First-principles data

Task: estimate the Boltzmann equation in r2SCAN+rVV10 result for Ba$_{2}$Cu$_{2}$ThTe$_{5}$ (C2/m).
Answer: relative coherence contribution to the lattice thermal conductivity at 300 K (dispersion-corrected r2SCAN) 7.86 %, ratio of κ$_{L}$ in the most conductive direction to that in the least conductive at 300 K (Boltzmann transport, r²SCAN) 2.00, r2SCAN BTE phonon thermal conductivity κ$_{ph}$ in the direction of poorest heat conduction at 300 K 1.03 W/(m K), mode-averaged phonon linewidth normalized by frequency at 300 K in r2SCAN with van der Waals corrections 2.4 % and average lattice thermal conductivity at 300 K from the Boltzmann transport equation with r2SCAN 1.42 W/(m K)